Computed values

1. IrPS (Pmn2$_1$, No. 31), temperature: 300: self-consistent phonons (a learned potential corrected by PBEsol, on DFT's structure as the potential relaxed it when warm) minimum static SCPH frequency in the superlattice at 300 K with a PBEsol-corrected potential 68 cm-1, static-limit frequency of the softest cell-doubling zone-boundary mode at 300 K from SCPH with a PBEsol-corrected interatomic potential 86 cm-1, static frequency ω of the lowest-lying q = 0 optical phonon at T = 300 K by SCPH on a PBEsol-corrected potential 129 cm-1, degree of anharmonicity at 300 K from SCPH with a PBEsol-corrected machine-learning potential 0.13, volume per atom at 300 K (SCPH, PBEsol-corrected ML potential) 15.47 Å^3/atom, lattice vibrational contribution to the free energy at 300 K within SCPH on a PBEsol-corrected potential 28.3 meV atom⁻¹
2. As$_5$Sn$_4$Sr (R$\bar{3}$m, No. 166): r2SCAN, for the best-conducting or the mean polarisation lowest plasmon resonance energy (max-conductivity or avg. polarization) 15.32 eV
3. BaSr2PbSe4 (Pmmm): r2SCAN+rVV10 magnetization M 0.00 Bohr magnetons per atom
4. B2 PtSc: DFT-PBEsol square-wire resistivity ρ (w = 8 nm, T = 300 K) 24.6 uOhm cm